DFT results

According to r²SCAN, Al2Se5 [I4/m] has an E$_f$ of -0.67 eV atom⁻¹.
At the r²SCAN level, the (10$\bar{1}$1) surface of Co$_3$Si [P6$_3$/mmc] (terminated by 2 Co over CoSi) shows a tensile surface stress τ averaged over in-plane directions of 1.9 N/m.
At the r²SCAN level, Y6NiSi2S14 [P3] shows a 15 component of the elastic stiffness tensor in Voigt notation of -0.8 GPa.
At the r²SCAN+U level, Ca3Ge3Mo2O12 [Ia-3d] shows a 4s-projected electron count per Ge site in the occupied bands of 0.5, an occupied Ge 4s band center relative to the valence band maximum of -8.39 eV, a 4p-projected electron count per Ge site in the occupied bands of 1.0, an occupied Ge 4p band center relative to the valence band maximum of -5.52 eV, a 4d-projected electron count per Mo site in the occupied bands of 4.1 and an occupied Mo 4d band center relative to the valence band maximum of -2.62 eV.
At the r²SCAN level, SrPt$_4$In [F$\bar{4}$3m] shows an ε$_2$^inter(0.5 eV) of 45, an ε$_2$^inter(0.75 eV) of 75, an ε$_2$^inter(1 eV) of 30, an ε$_2$^inter(1.25 eV) of 23, an ε$_2$^inter(1.5 eV) of 26 and an ε$_2$^inter(2 eV) of 30.
At the an independent-particle absorption spectrum (r²SCAN, shifted to HSE06's gap) level, Nb$_2$VO$_6$ [P4$_2$/mnm] shows an IPA birefringence Δn(0) in the static limit of 0.256, a static refractive index in the independent-particle approximation of 3.52, an IPA optical dielectric constant of 12.42, a maximum theoretical power conversion efficiency (PCE) of a solar absorber layer 50 nm thick of 18.8 % and a theoretical absorption onset relative to the band gap of 0.05 eV.
According to r²SCAN, BaCdBO$_3$F [P$\bar{6}$] (lattice parameters set to BaZnBO$_3$F values) has a lowest zone-center optical phonon frequency (negative if imaginary) of 76.40 cm^-1, a mean high-frequency relative permittivity of 3.074, a long-wavelength refractive index n$_∞$ averaged over polarisation directions of 1.753 and a n$_e$ − n$_o$ of -0.045.
According to PBEsol, Ga3P2Sb [I-4m2] has a volume of 22.7 Å3/atom.
According to r²SCAN, PtAuZn4 [C2/m] has a ρλ product along the least favorable axis of 14.4 ×10⁻¹⁶ Ω m².
According to PBEsol, ordered ZnS$_{0.5}$Se$_{0.5}$ [R3m] has a volume of 20.7 Å3/atom.
At the r²SCAN+U shifted to the HSE06 gap level, TlNiInF$_6$ [P312] shows an index of refraction at 589 nm for light polarized perpendicular to the c-axis of 1.59 and a refractive index along the c axis at 589 nm of 1.58.
According to r²SCAN+rVV10, CuC$_{10}$N$_2$H$_8$I$_2$Cl$_2$ [P$\bar{1}$] has an average Bader volume of N of 12.2 Å³, an average Bader volume of H of 5.6 Å³, an average Bader volume of Cu of 11.6 Å³, an average Bader volume of C of 10.6 Å³, an average Bader volume of I of 40.5 Å³ and an average Bader volume of Cl of 30.5 Å³.
According to LDA, the (10$\bar{1}$0) surface of CaY$_3$ [P6$_3$/mmc] (film 12.6 angstroms in thickness) has a WF of 2.21 eV.
According to r²SCAN+rVV10, K$_2$Cd$_2$SeS$_2$ [C2/m] has a theoretical minimum direct energy gap of 1.25 eV.
According to r²SCAN, La$_2$ZrCo$_9$ [R$\bar{3}$m] has a 5d-projected electron count per La site in the occupied bands of 2.7, an occupied La 5d band centre relative to E$_F$ of -2.53 eV, a 4f-projected electron count per La site in the occupied bands of 0.3, an occupied La 4f band centre relative to E$_F$ of -1.55 eV, a 4d-projected electron count per Zr site in the occupied bands of 3.0 and an occupied Zr 4d band centre relative to E$_F$ of -2.64 eV.
According to r²SCAN+rVV10, a-Ti$_{0.63}$Al$_{0.24}$La$_{0.13}$O$_{1.815}$ (remark: a learned potential made the glass) has a κ$_{min}$ (Cahill-Pohl, 300 K) of 1.2 W/mK, a Cahill–Pohl κ$_{min}$(T → ∞) of 1.4 W/mK, a speed of sound (longitudinal) of 6.33 km/s and a shear sound velocity of 3.39 km/s.
According to r²SCAN, MoSi2-type Ti$_2$Zn has a pressure shift rate of the highest-frequency vibrational mode of 3.0 cm-1/GPa, a Grüneisen parameter γ$_i$ of the highest-wavenumber mode of 1.28, a minimum mode Grüneisen parameter γ$_{min}$ (ω ≥ 50 cm-1) of 1.02 and a K of 122 GPa.
At the r²SCAN with HSE06 band edges level, chlorine on the oxygen site in strontium molybdate [P2$_1$/c] (4e (0.34, 0.6, 0.01)) (remark: further charges may be stable) shows a number of unpaired spins in charge state +1 of 0.00 and a number of unpaired spins in charge state 0 of 1.
At the LDA level, PdAuCuIn [Pmmm] shows a theoretical bandgap of 0.00 eV.
According to r²SCAN+U, Rb2GaPuBr6 [P21/c] has a net magnetic moment μ of 0.00 μB per atom.
According to r²SCAN, ScNi4Ge2 [P42/mnm] has a minimum nickel–germanium bond distance d$_{min}$ of 2.34 angstrom and a minimum scandium–germanium bond distance d$_{min}$ of 2.81 angstrom.
According to r²SCAN, Co$_3$Rh$_3$Pt$_2$ [Pmmm] has a 3d-projected electron count per Co site in the occupied bands of 7.6, an occupied Co 3d band centre relative to E$_F$ of -2.84 eV, a 4d-projected electron count per Rh site in the occupied bands of 8.3, an occupied Rh 4d band centre relative to E$_F$ of -2.90 eV, a 5d-projected electron count per Pt site in the occupied bands of 9.0 and an occupied Pt 5d band centre relative to E$_F$ of -3.76 eV.
At the r²SCAN level, the (102) surface of Ag$_2$GaBTe$_4$ [I$\bar{4}$] shows a surface energy γ of 0.29 J m⁻².
According to PET-OMat-S (machine-learned potential), tungsten on the chromium site in Hf$_2$CrSi$_2$ [P4/mbm] (site fraction 1/6) has a substitutional energy of -0.31 eV.